- Hf3NiAl3Ge2 (P-62m): r²SCAN average QTAIM atomic volume of Hf 15.1 Å3, average QTAIM atomic volume of Ni 24.0 Å3, average QTAIM atomic volume of Al 9.3 Å3, average QTAIM atomic volume of Ge 25.4 Å3
- Ba2NbMoN5 (Cmc21): r²SCAN average QTAIM atomic volume of Ba 23.3 Å3, average QTAIM atomic volume of Nb 11.4 Å3, average QTAIM atomic volume of Mo 11.6 Å3, average QTAIM atomic volume of N 16.3 Å3
- KThCl5 (C2/c): r²SCAN+rVV10 average QTAIM atomic volume of K 22.2 Å3, average QTAIM atomic volume of Th 20.3 Å3, average QTAIM atomic volume of Cl 35.8 Å3
- La2Pd5Si3 (Cmc21): r²SCAN average QTAIM atomic volume of La 21.8 Å3, average QTAIM atomic volume of Pd 20.4 Å3, average QTAIM atomic volume of Si 15.1 Å3
- LaAg3 (P63/mmc): r²SCAN average QTAIM atomic volume of La 23.2 Å3, average QTAIM atomic volume of Ag 23.2 Å3
- Sr2Pd4AlSn3 (P-4m2): r²SCAN average QTAIM atomic volume of Sr 19.3 Å3, average QTAIM atomic volume of Pd 25.3 Å3, average QTAIM atomic volume of Al 13.1 Å3, average QTAIM atomic volume of Sn 23.9 Å3
- Ga2SnBi2 (I4/mmm): r²SCAN+rVV10 average QTAIM atomic volume of Ga 20.4 Å3, average QTAIM atomic volume of Sn 26.9 Å3, average QTAIM atomic volume of Bi 30.5 Å3
- Sc4PTeSe2 (P2/m): r²SCAN average QTAIM atomic volume of Sc 11.5 Å3, average QTAIM atomic volume of P 28.8 Å3, average QTAIM atomic volume of Te 34.8 Å3, average QTAIM atomic volume of Se 30.3 Å3
- Sc3GeN (P4/mbm): r²SCAN average QTAIM atomic volume of Sc 11.5 Å3, average QTAIM atomic volume of Ge 33.7 Å3, average QTAIM atomic volume of N 14.3 Å3
- Li4CrW3O12 (P1): r²SCAN+U average QTAIM atomic volume of Li 3.0 Å3, average QTAIM atomic volume of Cr 7.7 Å3, average QTAIM atomic volume of W 8.9 Å3, average QTAIM atomic volume of O 12.9 Å3
- CoAsTe (P213): r²SCAN average QTAIM atomic volume of Co 11.9 Å3, average QTAIM atomic volume of As 18.9 Å3, average QTAIM atomic volume of Te 22.9 Å3
- Li4Cr3VO8 (P2/m): r²SCAN+U average QTAIM atomic volume of Li 2.9 Å3, average QTAIM atomic volume of Cr 7.5 Å3, average QTAIM atomic volume of V 7.6 Å3, average QTAIM atomic volume of O 12.4 Å3
- bismuth monosulfide (Cm): r²SCAN+rVV10 average QTAIM atomic volume of Bi 27.2 Å3, average QTAIM atomic volume of S 27.7 Å3
- ZrTi2Nb (P4/mmm): r²SCAN average QTAIM atomic volume of Zr 22.1 Å3, average QTAIM atomic volume of Ti 15.4 Å3, average QTAIM atomic volume of Nb 24.4 Å3
- CuGaAl (P4/nmm): r²SCAN average QTAIM atomic volume of Cu 21.2 Å3, average QTAIM atomic volume of Ga 16.8 Å3, average QTAIM atomic volume of Al 9.1 Å3
- C16H12Br2N2 (Cc): r²SCAN+rVV10 average QTAIM atomic volume of C 10.0 Å3, average QTAIM atomic volume of H 6.5 Å3, average QTAIM atomic volume of N 14.7 Å3, average QTAIM atomic volume of Br 36.0 Å3
- SrAg2GeF8 (P2/m): r²SCAN average QTAIM atomic volume of Ag 20.6 Å3, average QTAIM atomic volume of Sr 17.6 Å3, average QTAIM atomic volume of Ge 5.5 Å3, average QTAIM atomic volume of F 13.7 Å3
- Fe3Zn2 (P-1): r²SCAN average QTAIM atomic volume of Fe 12.2 Å3, average QTAIM atomic volume of Zn 12.9 Å3
- Sc2Ga2Al (P4/mbm): r²SCAN average QTAIM atomic volume of Sc 12.2 Å3, average QTAIM atomic volume of Ga 25.8 Å3, average QTAIM atomic volume of Al 17.1 Å3
- V3CoIr6 (P21/m): r²SCAN average QTAIM atomic volume of V 8.7 Å3, average QTAIM atomic volume of Co 10.1 Å3, average QTAIM atomic volume of Ir 16.5 Å3
- NiPdAl (P4/nmm): r²SCAN average QTAIM atomic volume of Ni 14.0 Å3, average QTAIM atomic volume of Pd 19.9 Å3, average QTAIM atomic volume of Al 5.7 Å3
- C12H16O6 (P-1): r²SCAN+rVV10 average QTAIM atomic volume of C 7.2 Å3, average QTAIM atomic volume of H 6.4 Å3, average QTAIM atomic volume of O 16.1 Å3
- carbonyl sulfide (R3m): r²SCAN+rVV10 average QTAIM atomic volume of C 11.0 Å3, average QTAIM atomic volume of O 20.0 Å3, average QTAIM atomic volume of S 29.9 Å3
- FeNi3 (Cmmm): r²SCAN average QTAIM atomic volume of Fe 10.3 Å3, average QTAIM atomic volume of Ni 11.0 Å3
- Ca4Cu2Ag5 (P2/m): r²SCAN average QTAIM atomic volume of Ca 14.8 Å3, average QTAIM atomic volume of Cu 22.6 Å3, average QTAIM atomic volume of Ag 28.9 Å3
- C14H14IN3O3S (P-1): r²SCAN+rVV10 average QTAIM atomic volume of C 10.0 Å3, average QTAIM atomic volume of H 6.3 Å3, average QTAIM atomic volume of O 18.6 Å3, average QTAIM atomic volume of N 12.4 Å3, average QTAIM atomic volume of S 5.8 Å3, average QTAIM atomic volume of I 40.6 Å3
- CeNdGeCl2 (P3m1): r²SCAN+rVV10 average QTAIM atomic volume of Ce 22.3 Å3, average QTAIM atomic volume of Nd 21.2 Å3, average QTAIM atomic volume of Ge 35.0 Å3, average QTAIM atomic volume of Cl 31.6 Å3
- Sr2CaIr (Pnma): r²SCAN average QTAIM atomic volume of Sr 25.7 Å3, average QTAIM atomic volume of Ca 25.7 Å3, average QTAIM atomic volume of Ir 57.4 Å3
- Ni2VSe3 (P21/m): r²SCAN+rVV10 average QTAIM atomic volume of Ni 11.8 Å3, average QTAIM atomic volume of V 9.8 Å3, average QTAIM atomic volume of Se 25.4 Å3
- Ca6MgPd2 (Immm): r²SCAN average QTAIM atomic volume of Ca 19.9 Å3, average QTAIM atomic volume of Mg 56.9 Å3, average QTAIM atomic volume of Pd 49.8 Å3
- CsKCuAs (P21/m): r²SCAN+rVV10 average QTAIM atomic volume of Cs 36.8 Å3, average QTAIM atomic volume of K 21.9 Å3, average QTAIM atomic volume of Cu 20.5 Å3, average QTAIM atomic volume of As 41.0 Å3
- La3RuGa3Ge2 (P-62m): r²SCAN average QTAIM atomic volume of La 22.5 Å3, average QTAIM atomic volume of Ru 22.2 Å3, average QTAIM atomic volume of Ga 19.3 Å3, average QTAIM atomic volume of Ge 27.2 Å3